At the r2SCAN+rVV10 shifted to the HSE06 gap level, PdGa₂Br₈ [C2/m] shows an onset of direct absorption at 1 per μm of 2.77 eV, a calculated onset above band gap of 0.13 eV, an onset of direct absorption at 10 per μm of 3.27 eV, a direct absorption at 589 nm of 0.00 per μm and an efficiency of an ideal solar cell 0.5 μm thick by direct absorption of 6.9 %.

According to r2SCAN+U shifted to the HSE06 gap, LiMgVF₆ [P4₂nm] has an onset of direct absorption at 1 per μm of 6.25 eV, a calculated onset above band gap of 2.56 eV, an onset of direct absorption at 10 per μm of 7.28 eV, a direct absorption at 589 nm of 0.00 per μm and an efficiency of an ideal solar cell 0.5 μm thick by direct absorption of 0.1 %.

At the r2SCAN+rVV10 shifted to the HSE06 gap level, RbTmSeS [R3m] (remark: 4f levels left out) shows an onset of direct absorption at 1 per μm of 3.76 eV, a calculated onset above band gap of 0.88 eV, an onset of direct absorption at 10 per μm of 3.86 eV, a direct absorption at 589 nm of 0.00 per μm and an efficiency of an ideal solar cell 0.5 μm thick by direct absorption of 0.3 %.

At the r2SCAN+rVV10 shifted to the HSE06 gap level, RbGdZnS3 [Cmcm] shows an onset of direct absorption at 1 per μm of 3.76 eV, a calculated onset above band gap of 0.15 eV, an onset of direct absorption at 10 per μm of 4.02 eV, a direct absorption at 589 nm of 0.00 per μm and an efficiency of an ideal solar cell 0.5 μm thick by direct absorption of 0.4 %.

According to r2SCAN+rVV10 shifted to the HSE06 gap, C₁₃H₁₉N₅O₃ [P-1] has an onset of direct absorption at 1 per μm of 4.76 eV, a calculated onset above band gap of 0.05 eV, an onset of direct absorption at 10 per μm of 4.80 eV, a direct absorption at 589 nm of 0.00 per μm and an efficiency of an ideal solar cell 0.5 μm thick by direct absorption of 0.0 %.

At the r2SCAN shifted to the HSE06 gap + spin-orbit coupling level, K₂NaBiBr₆ [P2₁/c] shows an onset of direct absorption at 1 per μm of 3.30 eV, a calculated onset above band gap of 0.01 eV, an onset of direct absorption at 10 per μm of 3.32 eV, a direct absorption at 589 nm of 0.00 per μm and an efficiency of an ideal solar cell 0.5 μm thick by direct absorption of 2.3 %.

According to r2SCAN+rVV10 shifted to the HSE06 gap, NaLuSe₂ [R-3m] has an onset of direct absorption at 1 per μm of 3.92 eV, a calculated onset above band gap of 1.21 eV, an onset of direct absorption at 10 per μm of 3.97 eV, a direct absorption at 589 nm of 0.00 per μm and an efficiency of an ideal solar cell 0.5 μm thick by direct absorption of 0.0 %.

According to r2SCAN+rVV10 shifted to the HSE06 gap, Rb₂NpCl₂F₄ [C2/m] has an onset of direct absorption at 1 per μm of 6.13 eV, a calculated onset above band gap of 2.06 eV, an onset of direct absorption at 10 per μm of 6.71 eV, a direct absorption at 589 nm of 0.00 per μm and an efficiency of an ideal solar cell 0.5 μm thick by direct absorption of 0.0 %.

According to r2SCAN shifted to the HSE06 gap, Rb₂SiTe₃O₁₂ [R-3m] has an onset of direct absorption at 1 per μm of 3.74 eV, a calculated onset above band gap of 0.99 eV, an onset of direct absorption at 10 per μm of 4.60 eV, a direct absorption at 589 nm of 0.00 per μm and an efficiency of an ideal solar cell 0.5 μm thick by direct absorption of 0.4 %.

According to r2SCAN shifted to the HSE06 gap, Mg2AsPO7 [Cm] has an onset of direct absorption at 1 per μm of 6.48 eV, a calculated onset above band gap of 0.25 eV, an onset of direct absorption at 10 per μm of 7.51 eV, a direct absorption at 589 nm of 0.00 per μm and an efficiency of an ideal solar cell 0.5 μm thick by direct absorption of 0.0 %.

At the r2SCAN+rVV10 shifted to the HSE06 gap level, C₈H₁₆N₂O₄ [P2₁/c] shows an onset of direct absorption at 1 per μm of 6.37 eV, a calculated onset above band gap of 0.01 eV, an onset of direct absorption at 10 per μm of 6.41 eV, a direct absorption at 589 nm of 0.00 per μm and an efficiency of an ideal solar cell 0.5 μm thick by direct absorption of 0.0 %.

At the r2SCAN+rVV10 shifted to the HSE06 gap level, Y₂GeCl₈ [C2/m] shows an onset of direct absorption at 1 per μm of 4.11 eV, a calculated onset above band gap of 0.31 eV, an onset of direct absorption at 10 per μm of 4.92 eV, a direct absorption at 589 nm of 0.00 per μm and an efficiency of an ideal solar cell 0.5 μm thick by direct absorption of 0.0 %.